{"compound": "tetragonal zirconium germanate", "space_group": "I4_1/a", "system": "[100], [001] shear strain component = +2.25%", "method": "HSE06 hybrid DFT", "mean nearest-neighbour (NN) spacing [Å]": 1.828, "minimum first-shell coordination distance d_min of O [Å]": 1.766, "maximum distance from O to its first-shell neighbors [Å]": 1.768}
{"compound": "monoclinic F6Tl3W", "space_group": "C2/m", "method": "r2SCAN+U", "energy above the ground-state hull [meV/atom]": 26, "theoretical density [g cm⁻³]": 7.86}
{"compound": "orthorhombic C2CoSc", "space_group": "Amm2", "method": "RPA@r2SCAN", "remark": "doubtful: it includes the strain energy of another functional's geometry", "formation energy from the elements [eV per atom]": -0.32}
{"compound": "monoclinic strontium peroxide", "space_group": "C2/c", "system": "self-trapped electron polaron", "method": "r2SCAN meta-GGA", "self-trapping energy E_ST [eV]": 2.27, "level position below the CBM [eV]": 3.89, "strain energy of the distorted lattice [eV]": 1.62, "hopping energy barrier E_hop [eV]": 0.48}
{"compound": "monoclinic AgPdPtS3", "space_group": "C2/m", "method": "r2SCAN meta-GGA", "reciprocal of the direction-averaged inverse hole effective mass [mₑ]": 0.641, "ω_max(Γ) of the simulation cell [cm-1]": 352.5, "energy relative to the composition-weighted average of Pd2AgS3 and Pt2AgS3 in their P-3m1 forms [meV/atom]": -6.722}
{"compound": "tetragonal CoLa2NRh", "space_group": "P4/mmm", "method": "r2SCAN meta-GGA", "number of 4d electrons per rhodium atom in filled states": 8.4, "normalized first moment of the occupied Rh 4d projected density of states about E_F [eV]": -1.92, "number of 2p electrons per nitrogen atom in filled states": 4.1, "normalized first moment of the occupied N 2p projected density of states about E_F [eV]": -4.09}
{"compound": "monoclinic Al7Co2Fe2", "space_group": "C2/m", "system": "(010) surface, film 11.1 angstroms in thickness", "method": "MS1", "magnetic moment [Bohr magnetons per atom]": 0.39}
{"compound": "trigonal MgO8Zn7", "space_group": "P3m1", "system": "(10-10) surface, terminated by MgZnO2 over Zn2O2, from the bulk band edges", "method": "HSE06 hybrid DFT", "E_vac − E_VBM [eV]": 6.51}
{"compound": "monoclinic C2H14N2O6P2", "space_group": "P2_1/c", "method": "r2SCAN+rVV10", "principal component of the electric field gradient at the carbon site [×10²¹ V/m²]": 3.38, "quadrupole asymmetry parameter for carbon": 0.40, "principal component of the electric field gradient at the phosphorus site [×10²¹ V/m²]": 3.51, "quadrupole asymmetry parameter for phosphorus": 0.13, "principal component of the electric field gradient at the nitrogen site [×10²¹ V/m²]": 2.88, "quadrupole asymmetry parameter for nitrogen": 0.10}
{"compound": "Chevrel-phase Mo6Se8Tl", "method": "r2SCAN meta-GGA", "lightness (L*)": 70, "colour parameter a*": -3, "colour coordinate b*": 2, "CIELAB chroma C*": 3}
{"compound": "trigonal InN2Sc", "space_group": "P-3m1", "system": "with the lattice vectors of GaScN2", "method": "r2SCAN+rVV10", "c13 [GPa]": 177.5, "c33 [GPa]": 558.1, "c44 [GPa]": 118.7, "polycrystalline Poisson's ratio ν (Hill average)": 0.427}
{"compound": "Hf(10-11) on a trigonal Si3N4(10-10) substrate", "method": "r2SCAN+rVV10", "remark": "this method failed a lab check: work of separation", "work of separation [J/m2]": 4.18}
{"compound": "orthorhombic CS3Sc4", "space_group": "Cmmm", "method": "HSE06 hybrid DFT", "computed E_g [eV]": 0.00}
{"compound": "rhombohedral AgGePSe", "space_group": "R3m", "method": "DFT (PBEsol)", "formation energy from the elements [eV per atom]": -0.02}
{"compound": "hexagonal La4MnOS6", "space_group": "P6_3mc", "system": "nitrogen at the oxygen position, 1-in-4 replacement", "method": "r2SCAN meta-GGA", "remark": "not the ground state", "total spin moment m_s of the cell [μ_B]": 19, "largest atomic spin magnetic moment [μ_B]": 4.363}
{"compound": "wurtzite cadmium selenide", "space_group": "P6_3mc", "system": "zirconium at the cadmium position, growth conditions most conducive to defect formation", "method": "r2SCAN+rVV10 with HSE06 band edges", "remark": "further charges may be stable", "formation energy at the VBM for charge state +2 [eV]": -1.22, "formation energy at the VBM for charge state +1 [eV]": 0.24}
{"compound": "zircon-type lutetium orthovanadate", "space_group": "I4_1/amd", "system": "neutral lutetium monovacancy, Lu-rich chemical potentials", "method": "r2SCAN meta-GGA", "remark": "ends as another defect, in which one V atom has left its own site and ends 0.9 Å from the empty one", "total magnetic moment change ΔM [μ_B]": 1}
{"compound": "triclinic MgNiO7P2", "space_group": "P-1", "method": "r2SCAN+U", "electron effective mass m_e* at 4° to [1−11] [mₑ]": 43}
{"compound": "orthorhombic MgSc2", "space_group": "Cmcm", "method": "r2SCAN meta-GGA", "magnetic moment [Bohr magnetons per atom]": 0.35}
{"compound": "orthorhombic AgNa2Sb", "space_group": "Cmcm", "method": "r2SCAN+rVV10", "elastic modulus c44 [GPa]": 27.9, "elastic modulus c55 [GPa]": 12.7, "elastic modulus c66 [GPa]": 8.7}
{"compound": "tetragonal AlB2Mg2Rh5", "space_group": "P4/mbm", "method": "r2SCAN meta-GGA", "mean atoms-in-molecules (AIM) basin volume for Mg [Å3]": 5.3, "mean atoms-in-molecules (AIM) basin volume for Rh [Å3]": 19.1, "mean atoms-in-molecules (AIM) basin volume for Al [Å3]": 5.8, "mean atoms-in-molecules (AIM) basin volume for B [Å3]": 7.3}
{"compound": "orthorhombic Ca2CoPdZn", "space_group": "Imm2", "method": "PBEsol+DMFT", "maximum PM-phase persistent d-shell moment [μ_B]": 0.498, "largest equal-time local magnetic moment of any d shell [μ_B]": 1.330, "quasi-particle mass in units of the bare band mass": 1.635}
{"compound": "tetragonal Cu3Rh4Sb", "space_group": "I4/mmm", "method": "r2SCAN meta-GGA", "remark": "metallic, and in good metals electrons carry most of the heat", "Pugh's ductility index (B/G)": 3.53, "speed of longitudinal sound waves [km s⁻¹]": 5.08, "shear sound velocity [km s⁻¹]": 2.31, "average sound speed v_avg [km s⁻¹]": 2.60, "Debye temperature (Θ_D) [K]": 324, "minimum lattice thermal conductivity κ_min [W/(m·K)]": 0.94}
{"compound": "trigonal AsGeTe3", "space_group": "P-31m", "system": "valence-band holes", "method": "HSE06+SOC", "maximum power factor per unit relaxation time (PF/τ) at room temperature [×10¹⁰ W/(m K² s)]": 13, "maximum power factor per unit relaxation time (PF/τ) at 600 K [×10¹⁰ W/(m K² s)]": 28, "maximum power factor per unit relaxation time (PF/τ) at 900 K [×10¹⁰ W/(m K² s)]": 44}
{"compound": "hexagonal BF10PSr", "space_group": "P-62m", "method": "r2SCAN meta-GGA", "maximum clamped-ion Pockels coefficient [pm/V]": 0.01}
{"compound": "orthorhombic C2CoLu", "space_group": "Amm2", "method": "r2SCAN meta-GGA", "elastic modulus c11 [GPa]": 238, "elastic modulus c12 [GPa]": 79.5, "elastic modulus c13 [GPa]": 97.6, "elastic modulus c22 [GPa]": 451, "elastic modulus c23 [GPa]": 200, "elastic modulus c33 [GPa]": 369}
{"compound": "rhombohedral HfO6Sn2Ti", "space_group": "R3m", "method": "r2SCAN meta-GGA", "formation energy from the elements [eV per atom]": -2.56}
{"compound": "tetragonal Al3RuSc4", "space_group": "P4/mmm", "method": "r2SCAN meta-GGA", "modulus of rigidity (G) [GPa]": 57.4, "Young modulus [GPa]": 143, "negative ratio of transverse to axial strain": 0.25, "theoretical density [g cm⁻³]": 4.06, "bulk modulus −V(∂P/∂V) [GPa]": 93.5, "A_U": 2.0}
{"compound": "rhombohedral AuLaSSn", "space_group": "R-3m", "method": "r2SCAN+rVV10", "bulk modulus B [GPa]": 68}
{"compound": "rhombohedral In2Pt7Sr3", "space_group": "R-3m", "method": "r2SCAN meta-GGA", "principal component of the electric field gradient at the indium site [×10²¹ V/m²]": -15.1, "quadrupole asymmetry parameter for indium": 0.00, "magnitude of C_Q(In) [MHz]": 282, "highest In NQR frequency [MHz]": 47.0}
{"compound": "orthorhombic AlCl6In3", "space_group": "Cmc2_1", "method": "r2SCAN+rVV10", "number of 5s electrons per indium atom in filled states": 1.9, "normalized first moment of the occupied In 5s projected density of states about the VBM [eV]": -2.19, "number of 5p electrons per indium atom in filled states": 0.8, "number of 3p electrons per aluminum atom in filled states": 1.5, "number of 3p electrons per chlorine atom in filled states": 5.4, "normalized first moment of the occupied Cl 3p projected density of states about the VBM [eV]": -3.26}
{"compound": "Sc7Mg2", "space_group": "P-31m", "method": "r2SCAN meta-GGA", "magnetic moment [Bohr magnetons per atom]": 0.36}